1. ordered Mg0.5Cd0.5Se (space group P4/mmm): MACE-MPA-0 (machine-learned potential) mean atomic volume 22.5 Å³/atom
2. CaPt4Ga2 (space group P42/mnm): r2SCAN meta-GGA small-sphere absorption in water over the 400–700 nm range 15 μm²/μm³, small-sphere absorption in water over the 700–1350 nm range 5.1 μm²/μm³
3. Co5PtS8 (space group F-43m): r2SCAN meta-GGA bare plasma frequency ω_pl 1.60 eV, v_F,rms 2.03 ×10⁵ m/s, product of electrical resistivity ρ and carrier mean free path λ 45.0 ×10⁻¹⁶ Ω m², spin polarization of the current 86 %
4. glassy Hf0.53Zr0.32Ti0.15O2: r2SCAN+rVV10 (remark: a learned potential made the glass) ρ 7.517 g/cc, elastic modulus (E) 160.289 GPa, average coordination number of the cations 6.475, average bond length 2.097 Å, E_form -3.655 eV/atom